Calculated properties

With r2SCAN, harmonic, at constant volume, we obtain for HfSnO4 in Cmmm a harmonic phonon specific heat C_ph at 298 K using the r2SCAN functional of 112.8 J/(mol K).
Calculations on In7Cd in Fm-3m, no. 225 with r2SCAN, harmonic, at constant volume yield a harmonic phonon specific heat C_ph at 298 K using the r2SCAN functional of 197.6 J/(mol K).
Calculations on Zr4MoN2 in I4/mmm with r2SCAN, harmonic, at constant volume yield a harmonic phonon specific heat C_ph at 298 K using the r2SCAN functional of 151.2 J/(mol K).
With r2SCAN, harmonic, at constant volume, we obtain for Pt8Y2B in Amm2, no. 38 a harmonic phonon specific heat C_ph at 298 K using the r2SCAN functional of 258 J/(mol K).
With r2SCAN, harmonic, at constant volume, we obtain for B27 TiSi a harmonic phonon specific heat C_ph at 298 K using the r2SCAN functional of 41.6 J/(mol K). When TiSi (Pnma) is measured, the heat capacity is 45.4 J/(mol K) (298 K).
With r2SCAN, harmonic, at constant volume, we obtain for Sr2O2F2 in C2/m, no. 12 a harmonic phonon specific heat C_ph at 298 K using the r2SCAN functional of 130.2 J/(mol K).
Calculations on Ta2Ba3O7 in I4/mmm, no. 139 with r2SCAN+rVV10, harmonic, at constant volume yield a harmonic phonon specific heat C_ph at 298 K using the r2SCAN functional of 248 J/(mol K).
Calculations on Be3Ru9O4 in P3m1, no. 156 with r2SCAN, harmonic, at constant volume yield a harmonic phonon specific heat C_ph at 298 K using the r2SCAN functional of 301 J/(mol K).
Calculations on VAg3Se4 in P-43m, no. 215 (element: Ag) with r2SCAN+rVV10, harmonic, at constant volume yield a harmonic phonon specific heat C_ph at 298 K using the r2SCAN functional of 188.8 J/(mol K).
Calculations on half-Heusler TiPtGe in F-43m with r2SCAN, harmonic, at constant volume yield a harmonic phonon specific heat C_ph at 298 K using the r2SCAN functional of 69.3 J/(mol K).
With r2SCAN+rVV10, harmonic, at constant volume, we obtain for Sc4SbTe3 in P63/mmc, no. 194 (element: Te) a harmonic phonon specific heat C_ph at 298 K using the r2SCAN functional of 190.4 J/(mol K).
Calculations on SnPt2 in I4/mmm, no. 139 with r2SCAN, harmonic, at constant volume yield a harmonic phonon specific heat C_ph at 298 K using the r2SCAN functional of 72.3 J/(mol K).
Calculations on PdAg2 in C2/m with r2SCAN, harmonic, at constant volume yield a harmonic phonon specific heat C_ph at 298 K using the r2SCAN functional of 72.6 J/(mol K).
With r2SCAN, harmonic, at constant volume, we obtain for Ru4Cu3SrO12 in Im-3, no. 204 a harmonic phonon specific heat C_ph at 298 K using the r2SCAN functional of 386 J/(mol K).
Calculations on TiSn9O20 in C2/m with r2SCAN, harmonic, at constant volume yield a harmonic phonon specific heat C_ph at 298 K using the r2SCAN functional of 552 J/(mol K).
With r2SCAN, harmonic, at constant volume, we obtain for Y2La2Ca7O9 in I4/mmm, no. 139 a harmonic phonon specific heat C_ph at 298 K using the r2SCAN functional of 430 J/(mol K).
With r2SCAN, harmonic, at constant volume, we obtain for LiEr4Ge4 in Pnma a harmonic phonon specific heat C_ph at 298 K using the r2SCAN functional of 213.3 J/(mol K).
With r2SCAN, harmonic, at constant volume, we obtain for Y4In2O in I4/mmm (element: O) a harmonic phonon specific heat C_ph at 298 K using the r2SCAN functional of 165.2 J/(mol K).
With r2SCAN, harmonic, at constant volume, we obtain for ThCuAsSe in P21/c (element: Cu) a harmonic phonon specific heat C_ph at 298 K using the r2SCAN functional of 96.0 J/(mol K).
Calculations on NbTaLi2O4 in P-6m2, no. 187 with r2SCAN, harmonic, at constant volume yield a harmonic phonon specific heat C_ph at 298 K using the r2SCAN functional of 148.8 J/(mol K).
Calculations on PdCd2Ga in P63/mmc with r2SCAN, harmonic, at constant volume yield a harmonic phonon specific heat C_ph at 298 K using the r2SCAN functional of 96.8 J/(mol K).
Calculations on NiKF5 in P212121, no. 19 with r2SCAN, harmonic, at constant volume yield a harmonic phonon specific heat C_ph at 298 K using the r2SCAN functional of 140.7 J/(mol K).
Calculations on Ga3OCl5 in P-1, no. 2 with r2SCAN+rVV10, harmonic, at constant volume yield a harmonic phonon specific heat C_ph at 298 K using the r2SCAN functional of 200.7 J/(mol K).
Calculations on Ir2BeGa in Fm-3m (element: Be) with r2SCAN, harmonic, at constant volume yield a harmonic phonon specific heat C_ph at 298 K using the r2SCAN functional of 90.4 J/(mol K).